Simulation summary

[HISS] monoclinic FeAuBi3 in #11: cell volume V (10 atoms) = 258.2 Å³, volume per atom = 25.82 Å³
[DFT (PBEsol)] Ta4FeCo in I422: cell volume V (Z = 2) = 181.4 Å³, volume per atom = 15.12 Å³
[vdW-DF-cx] triclinic KAg2SbS3 in #2: cell volume V = 671.2 Å³, number of formula units Z = 4, volume per atom = 23.97 Å³
[DFT (PBEsol)] AgB in P63/mmc: cell volume V = 49.32 Å³, number of atoms in the cell = 4
[r2SCAN+rVV10] rhombohedral Rb3Tl3ZnCl8 in #166: cell volume V (hexagonal axes) = 1523 Å³, number of formula units Z = 3
[DFT (PBEsol)] tetragonal scheelite BiVO4: cell volume V = 301.9 Å³, number of formula units Z = 4
[r2SCAN+U] monoclinic NbMoO5 in #8: cell volume V = 194.5 Å³, number of atoms in the cell = 14
[PET-OMat-S (machine-learned potential)] tetragonal MgMoIr2 in #123: cell volume V = 60.60 Å³, number of formula units Z = 1